{"formula": "Ni₂MnIn", "sg": "Fm-3m, no. 225", "xc": "MACE-MPA-0 (a learned potential that was trained on PBE), at its own relaxed structure and not DFT's", "unit cell volume (Z = 4) [Å³]": 224.5}
{"formula": "zinc-blende gallium antimonide", "sg": "F-43m, no. 216", "xc": "PET-MAD-S 1.6 (machine-learned potential)", "unit cell volume (Z = 4) [Å³]": 231.3}
{"formula": "Sr₃LaAu₄", "sg": "Im-3m, no. 229", "xc": "r2SCAN", "unit cell volume (16 atoms) [Å³]": 434.6}
{"formula": "CsLiI2", "sg": "P4/nmm", "xc": "MACE-MPA-0 (machine-learned potential)", "unit cell volume [Å³]": 339.1, "number of atoms in the cell": 8}
{"formula": "ZnMnAlS₄", "sg": "Imma, no. 74", "xc": "r2SCAN", "unit cell volume [Å³]": 509.0, "number of formula units Z": 4}
{"formula": "Cd₅ZnSTe₅", "sg": "P3m1, no. 156", "xc": "r2SCAN", "unit cell volume [Å³]": 388.8, "number of atoms in the cell": 12}
{"formula": "YNi₃Si₂", "sg": "P6/mmm, no. 191", "xc": "PET-OMat-S (machine-learned potential)", "unit cell volume [Å³]": 83.49, "number of atoms in the cell": 6}
{"formula": "FLiBe", "sg": "I-42m, no. 121", "xc": "r2SCAN+rVV10", "unit cell volume (14 atoms) [Å³]": 147.0}
{"formula": "calcium cyanamide", "sg": "R-3m, no. 166", "xc": "r2SCAN", "unit cell volume (hexagonal axes, Z = 3) [Å³]": 173.8}
{"formula": "PbZrTe₃", "sg": "P4mm, no. 99", "xc": "PBE", "unit cell volume [Å³]": 195.9, "number of atoms in the cell": 5}
{"formula": "Pd₈SeS", "sg": "P-4, no. 81", "xc": "r2SCAN", "unit cell volume [Å³]": 154.0, "number of formula units Z": 1}
{"formula": "V₈Ga₄B₃C", "sg": "R3m, no. 160", "xc": "SevenNet-l3i5 (machine-learned potential)", "unit cell volume (hexagonal axes) [Å³]": 591.4, "number of formula units Z": 3}